1. CdBeSe2 (Cm), at 300 K: r²SCAN lattice thermal conductivity 6.6 W/(m K), isotopically pure lattice thermal conductivity 6.8 W/(m K), lattice thermal conductivity in 100 nm grains 3.2 W/(m K), lattice thermal diffusivity 4.0 mm²/s, isochoric heat capacity 1.66 MJ/(m³ K), heat capacity weighted anharmonic linewidth percent of frequency 1.1
2. tetragonal ScNb2Mn3 (P4/mmm, no. 123), at 8 GPa: MACE-MPA-0 (machine-learned potential) volume 14.3 Å³/atom
3. monoclinic BeGaF5 (C2/c, no. 15): r²SCAN energy above hull 10 meV/atom, cohesive energy 4.73 eV/atom, density 3.43 g/cm³
4. monoclinic RuGe2 (C2/m, no. 12): HSE03 lowest optical phonon at the zone centre (negative if imaginary) 125.9 cm⁻¹
5. a-Hf0.5Lu0.39Si0.11O0.77N0.69: r2SCAN+rVV10 (remark: a learned potential made the glass) mean Born charge (Hf) 4.63 e, mean Born charge (Lu) 3.69 e, mean Born charge (N) -3.09 e, mean Born charge (O) -2.55 e, mean Born charge (Si) 3.29 e
6. Ac2BiIrO8 (P-1): r²SCAN distance to the next valence band of its spin 0.11 eV
7. monoclinic Rb2KTlBr4 (P2/m, no. 10): r2SCAN+rVV10 calculated least direct gap 4.13 eV, calculated band gap with spin-orbit coupling 3.83 eV
8. triclinic AgBr7 (P-1, no. 2): r2SCAN+rVV10 nearest neighbours (Br–Br) 2.43 Å, nearest neighbours (Ag–Br) 2.59 Å
9. tetragonal Sc2MgGeC (P4/mmm, no. 123): r²SCAN mean Bader basin volume (Sc) 11.3 Å³, mean Bader basin volume (Mg) 5.8 Å³, mean Bader basin volume (Ge) 36.9 Å³, mean Bader basin volume (C) 19.4 Å³
10. Ni2GeSi (P21/m): r²SCAN absorption of a small sphere in water (400 to 700 nm) 14 μm²/μm³, absorption of a small sphere in water (700 to 1350 nm) 6.4 μm²/μm³
11. tetragonal Ba2Pt4SnAs3 (P-4m2, no. 115): r²SCAN field gradient Vzz (Ba) -2.61 ×10²¹ V/m², field gradient's asymmetry (Ba) 0.45, quadrupole coupling size (Ba) 14.9 MHz, highest NQR line (Ba) 7.69 MHz, field gradient Vzz (Sn) -16.3 ×10²¹ V/m², field gradient's asymmetry (Sn) 0.00
12. monoclinic Sc3Pt2Ga4 (C2/m, no. 12): r²SCAN mean Bader basin volume (Sc) 11.0 Å³, mean Bader basin volume (Pt) 25.5 Å³, mean Bader basin volume (Ga) 17.7 Å³